First-principles data

[r²SCAN] Nb2Te3 [P21/m]: perceptual lightness L* = 70, CIELAB a* = 1, CIELAB yellow-blue coordinate b* = -1, chroma C* = 1
[r2SCAN+rVV10] Cl2 F2 Fr2 Hg1 [I4/mmm]: Hg 5d electron count per atom (filled states) = 9.9, centroid of the occupied Hg 5d PDOS (E_VBM = 0) = -4.80 eV, Cl 3p electron count per atom (filled states) = 5.6, centroid of the occupied Cl 3p PDOS (E_VBM = 0) = -1.57 eV, F 2p electron count per atom (filled states) = 5.8, centroid of the occupied F 2p PDOS (E_VBM = 0) = -1.79 eV
[HSE06 + SOC] Pb2Ti3O8 [C2/m], electrons: 900 K Seebeck coefficient when doped to 1e+18 carriers per cubic centimeter = -724 μV K⁻¹, 900 K Seebeck coefficient when doped to 1e+19 carriers per cubic centimeter = -526 μV K⁻¹, 900 K Seebeck coefficient when doped to 1e+20 carriers per cubic centimeter = -331 μV K⁻¹, 900 K Seebeck coefficient when doped to 1e+21 carriers per cubic centimeter = -160 μV K⁻¹
[r2SCAN+rVV10] Co1 F2 S6 [P1̄]: energy offset ΔE to the next same-spin valence band = 0.14 eV
[r²SCAN] CrIr3 [P63/mmc]: net magnetization = 0.2 μB/atom
[r²SCAN] Ca1 O8 Rb3 V2 [C2/m]: hull distance = 42 meV atom⁻¹, cohesive energy E_c = 5.11 eV per atom, density ρ = 3.62 g/cm^3
[r²SCAN] La1 Ni1 Rh1 Sn2 [P4/nmm], neutral Rh antisite on the Ni site (Rh_Ni), vs. pure elements, 30 atoms/cell: formation energy E_f = -0.5 eV
[r2SCAN+U] Mn2Sb2O7 [Fd-3m]: net magnetization = 0.0 μB/atom
[r2SCAN with HSE06 band edges] Ru2Si on Si(111), with segregated P (remark: this method failed its lab check): E_c − E_F at the interface = 0.53 eV, E_F − E_v at the interface = 0.58 eV
[r²SCAN] B3 Mn1 V1 [Cmcm]: stiffness matrix element C44 = 250 GPa, stiffness matrix element C55 = 237 GPa, stiffness matrix element C66 = 223 GPa
[r²SCAN] Ir2 Ni1 Pt1 [I4̄m2], in the unit cell of Ir₂CoNi: lowest ω_opt(Γ) (< 0 if imaginary) = 163.4 cm⁻¹
[HSE06 + SOC] Al0.875Ga0.125As0.5625P0.4375/In0.0625Al0.3125Ga0.625P on GaAs(110): conduction band offset ΔE_c (positive if lower in Al₀.₈₇₅Ga₀.₁₂₅As₀.₅₆₂₅P₀.₄₃₇₅) = 0.105 eV, valence band offset ΔE_v (positive if lower in In₀.₀₆₂₅Al₀.₃₁₂₅Ga₀.₆₂₅P) = -0.109 eV, computed band gap of Al₀.₈₇₅Ga₀.₁₂₅As₀.₅₆₂₅P₀.₄₃₇₅ = 1.983 eV, computed band gap of In₀.₀₆₂₅Al₀.₃₁₂₅Ga₀.₆₂₅P = 1.979 eV
[r2SCAN+rVV10] Ba3 Cl10 Pb2 [R3̄m]: average partial charge on barium by Bader partitioning = 1.62 e, average partial charge on lead by Bader partitioning = 1.39 e, average partial charge on chlorine by Bader partitioning = -0.76 e
[r2SCAN+rVV10] Bi1 Rb2 Se4 Y1 [P2/m]: rms vibrational amplitude of Bi in the a direction at 298 K = 0.106 Å, rms displacement of Bi along the b axis at 298 K = 0.103 Å, 298 K rms displacement ⟨u_c²⟩^(1/2) of bismuth atoms = 0.110 Å, rms vibrational amplitude of Se in the a direction at 298 K = 0.103 Å, rms displacement of Se along the b axis at 298 K = 0.098 Å, 298 K rms displacement ⟨u_c²⟩^(1/2) of selenium atoms = 0.101 Å
[r2SCAN, harmonic] N1 Nb2 [Pnnm]: minimum optical phonon frequency at q = 0 (r2SCAN, imaginary given as negative) = 150 cm⁻¹, r2SCAN maximum zone-center phonon frequency without the nonanalytic correction = 572 cm⁻¹, r2SCAN frequency of the softest cell-doubling mode (imaginary shown as negative) = 112 cm⁻¹, r2SCAN imaginary soft-mode frequency (most negative value, 0 if none) = 0 cm⁻¹, highest phonon frequency calculated with r2SCAN = 578 cm⁻¹, average phonon frequency ⟨ω⟩ calculated with r2SCAN = 309 cm⁻¹
[r²SCAN] Cu1 Np1 Se2 [P2₁/c], 237Np Mössbauer spectrum: Np IS vs. NpAl₂ = 28 mm/s
[r²SCAN] LaIrPdSb2 [P4/nmm]: N(E_F) = 0.37 per eV per atom
[r2SCAN+rVV10] Ge1 Se1 Te3 Zr1 [Cmc2₁]: slope of E_g versus pressure = -67.3 meV/GPa, computed V(dE_g/dV) = 1.59 eV, B = 23.7 GPa
[r²SCAN] Cu4 Ge4 Yb3 [Immm], (121)-oriented surface, terminated by Cu over Ge: outward relaxation of surface Cu atoms relative to the slab center = -0.35 Å
[r²SCAN] Ga1 La1 O6 Te1 [P3̄1c]: electron Fröhlich coupling constant = 2.50, polaron binding energy for electrons = 151 meV, polaronic electron mass = 0.97 m_0, mean polar LO phonon energy = 58 meV
[WC] Ga2 N1 Sb1 [P3m1], P = 10 GPa: computed band gap = 0.0 eV
[r²SCAN] Au10 Ge2 Sr1 [Fmmm]: Au 5d electron count per atom (filled states) = 9.7, centroid of the occupied Au 5d PDOS (E_F = 0) = -4.41 eV, Ge 4s electron count per atom (filled states) = 1.7, centroid of the occupied Ge 4s PDOS (E_F = 0) = -8.20 eV, Ge 4p electron count per atom (filled states) = 2.9, centroid of the occupied Ge 4p PDOS (E_F = 0) = -4.19 eV
[r²SCAN] Bi2 Cd1 Hf1 O6 [R3]: average partial charge on bismuth by Bader partitioning = 1.93 e, average partial charge on cadmium by Bader partitioning = 1.32 e, average partial charge on hafnium by Bader partitioning = 2.65 e, average partial charge on oxygen by Bader partitioning = -1.31 e
[PBEsol] Ag1 Ni4 Pt5 [P4/mmm]: density ρ = 16.34 g/cm^3, ⟨d_NN⟩ = 2.603 Å, cell length a = 2.700 Å, length of lattice vector c = 18.37 Å, average nearest-neighbor distance at the 12-coordinate Ag site = 2.814 Å
[BEEF-vdW] TiAl3-type Pd₃In, Si-on-Pd substitution (Si_Pd) (site 2 of 2), 1 out of 24 (remark: doubtful: it includes the strain energy of another functional's geometry): substitutional energy = 0.5 eV
[r²SCAN] O4 Pu1 Sc1 [R3̄m]: average volume per atom = 12 Å^3/atom
[r2SCAN + SOC] Al1 Mn1 Rh1 Ru1 [F4̄3m]: μ_orb of Ru (spins ∥ [110]) = -0.008 μB, μ_orb of Rh (spins ∥ [110]) = 0.003 μB
[r²SCAN] As4 Ca4 Hf1 [P4̄2₁c]: enthalpy of formation = -1.2 eV per atom
[HSE06 + SOC] 2H-MoSe₂ [P6₃/mmc]: a-axis Seebeck coefficient α_a (undoped, T = 900 K) = -84 μV K⁻¹, S_c (undoped, 900 K) = -277 μV K⁻¹
[r2SCAN+rVV10] Na1 Pa1 Rb2 Te4 [P2/m]: shortest Pa–Te bond length = 2.93 Å, shortest Na–Te bond length = 3.20 Å, shortest Rb–Te bond length = 3.54 Å
[r²SCAN] Ge3 La2 Pt4 Ti1 [P4̄m2]: Pt 5d electron count per atom (filled states) = 8.9, centroid of the occupied Pt 5d PDOS (E_F = 0) = -3.94 eV, Ge 4s electron count per atom (filled states) = 1.4, centroid of the occupied Ge 4s PDOS (E_F = 0) = -9.32 eV, Ge 4p electron count per atom (filled states) = 2.9, centroid of the occupied Ge 4p PDOS (E_F = 0) = -3.72 eV
[r²SCAN] Ga1 In3 P4 [P4̄3m]: largest linear electro-optic coefficient = 2.46 pm/V, maximum electro-optic figure of merit n³r = 74.7 pm/V, maximum n³r/ε with ε along the applied field = 5.95 pm/V, n = 3.118